Simulation summary

CSe₅Ta₄ (space group #12) by r2SCAN meta-GGA => second-order elastic constant C11 96.7 GPa, second-order elastic constant C12 18.6 GPa, second-order elastic constant C13 23.0 GPa, second-order elastic constant C22 213 GPa, second-order elastic constant C23 55.8 GPa, second-order elastic constant C33 170 GPa
Sr2Sn3O8 (space group P63mc) by r2SCAN, without spin-orbit coupling, over all directions => CBM effective mass 0.37 m0
C4H10CdCl4F6N2 (space group C2/c) by r2SCAN+rVV10 => second-order elastic constant C44 9.5 GPa, second-order elastic constant C55 10.1 GPa, second-order elastic constant C66 6.1 GPa, second-order elastic constant C15 3.8 GPa, second-order elastic constant C25 1.3 GPa, second-order elastic constant C35 1.8 GPa
Bi2SnTe4 (space group R-3m) by the study of doping limits (r2SCAN+rVV10, against HSE06's band edges) => n-type dopability limit below the conduction-band minimum (CBM) 0.29 eV, E_F − E_V at the p-type doping limit 0.03 eV
PaPtRh₂ (space group #123) by r2SCAN meta-GGA => DOS at E_F 0.80 per eV per atom
CrCs₂I₆Li (space group #164) by r2SCAN+U+rVV10 => principal component of the electric field gradient at the cesium site 3.18 ×10²¹ V/m², η_Q(Cs) 0.00, Cs quadrupolar coupling magnitude 0.263 MHz, frequency of the uppermost Cs NQR line 0.056 MHz, principal component of the electric field gradient at the lithium site 0.016 ×10²¹ V/m², η_Q(Li) 0.01
ordered Cs₀.₅Na₀.₅Sb (space group #62) by r2SCAN+rVV10 => ρλ figure of merit along the worst transport axis 334 ×10⁻¹⁶ Ω m²
CaWO4 (space group I41/a) by HSE06 hybrid DFT => calculated minimum direct band gap 5.69 eV, calculated band gap including spin-orbit coupling 5.65 eV
Ba₂Bi₅In₂ (space group #123) by r2SCAN+rVV10 => L* (CIELAB colour) 83, a* 1, b* coordinate in CIELAB colour space 1, chroma C* 2
SmOs2Si2 (space group I4/mmm) by r2SCAN meta-GGA => enthalpy of formation -0.78 eV atom⁻¹
BaCuDyTe₃ (space group #63) by r2SCAN+rVV10 => mean atomic volume 30.7 Å^3/atom
Cu₇O₃ (space group #123) by r2SCAN meta-GGA => magnetic moment 0.00 μ_B/atom
Cr3Sb(PO4)6 (space group P1) by r2SCAN+U => opposite-spin valence band edge below the VBM 0.48 eV, spin splitting between the conduction band edges 2.06 eV
C1b MnRhSb by r2SCAN meta-GGA => second-order elastic constant C11 164 GPa, second-order elastic constant C12 100 GPa, second-order elastic constant C44 40.2 GPa
YNiAlSi (space group Cmcm), (111) surface, no spin by r2SCAN meta-GGA => surface energy γ 1.54 J m⁻²
Li₁₀O₉Zn₄ (space group #137) by r2SCAN meta-GGA => valence-band separation E_v1 − E_v2 0.00 eV
Co₂Hf₂Nb (space group #71) by r2SCAN meta-GGA => average Bader volume per Hf atom 15.1 Å^3, average Bader volume per Nb atom 17.3 Å^3, average Bader volume per Co atom 17.4 Å^3
SrSn3Se4 (space group Cmmm), (201) surface, ending in SrSn3Se4 over SrSn3Se4 by r2SCAN+rVV10 => mean tensile surface stress (τ_11 + τ_22)/2 0.1 N/m
Br₆CaCsNd (space group #163) by r2SCAN+rVV10 (remark: 4f levels left out) => E above hull 52 meV/atom, calculated density 3.60 g/cm3
Tl2TeO3 (space group P21/c), interstitial H by r2SCAN+rVV10 with HSE06 band edges => (+1/-1) transition level above the valence band 2.41 eV, (+1/-1) transition level below the conduction band 0.69 eV
RhSc₂Zn₃ (space group #166) by r2SCAN meta-GGA => wavelength of the reflectance dip 460 nm, reflectivity at the dip 44 %
AlGaSc (space group #194) by r2SCAN meta-GGA => minimum gallium–aluminum bond distance d_min 2.52 Å, minimum scandium–gallium bond distance d_min 2.99 Å
CeCuOTe (space group #11) by r2SCAN meta-GGA => Ce 5d orbital occupancy per atom 1.3, VBM-referenced center of mass of the occupied Ce 5d partial DOS -4.89 eV, Ce 4f orbital occupancy per atom 1.2, VBM-referenced center of mass of the occupied Ce 4f partial DOS -0.56 eV, Cu 3d orbital occupancy per atom 9.8, VBM-referenced center of mass of the occupied Cu 3d partial DOS -3.05 eV
O₉Rb₄Re₂ (space group #1) by r2SCAN, of the electrons alone, at long wavelengths => refr. index 1.609, optical birefringence 0.035
Ba₂FeO₉V₂ (space group #11) by r2SCAN+U => average Bader volume per Ba atom 24.0 Å^3, average Bader volume per Fe atom 7.0 Å^3, average Bader volume per V atom 7.5 Å^3, average Bader volume per O atom 15.5 Å^3
Cu2CaSiS3Se (space group Cm) by GGA-PBEsol => mean atomic volume 19.9 Å^3/atom
HfZrO4 (space group Pc), La on Zr's site next to Sc on Hf's site, an ordered alloy by HSE06 hybrid DFT => magnetic moment (q = 0) 0 μ_B, magnetic moment (q = -2) 0 μ_B
Gd3Rb2TlS6 (space group C2/m) by r2SCAN meta-GGA => magnetic moment 1.75 μ_B/atom
AlHfNSc₂ (space group #123) by DFT-LDA => near-Fermi-level density of states (DOS, window half-width ≈ 0.2 eV) 0.467 states/eV per atom
BaNbO₆RbSn (space group #216) by r2SCAN meta-GGA => mean atomic volume 13.7 Å^3/atom
Hg₂S₃Zn (space group #36) by r2SCAN + SOC (remark: The undoped crystal's own electrons and holes change the coefficient by 10 μV/K or more up to 10¹⁸ per cm³ at 600 K and up to 10¹⁹ at 900 K, and the second set's often at heavier doping and lower temperature too. Those values, of which some even have their sign reversed, hang on the gap, and on giving electrons and holes the same relaxation time. r2SCAN usually makes a gap too narrow. HSE06 gives these bands a gap of 1.25 eV) => ratio of electrical conductivity to relaxation time at 600 K without doping 0.010 ×10¹⁸ per Ω m s, ratio of electrical conductivity to relaxation time at 900 K without doping 0.14 ×10¹⁸ per Ω m s
H₃O₅Re (space group #2) by r2SCAN+rVV10 shifted to the HSE06 gap => n (λ = 589 nm, E at 37° to a) 1.87, refractive index at 589 nm in a direction 39° from the b axis 1.91, 589 nm refractive index for polarization 22° off the c-axis 1.93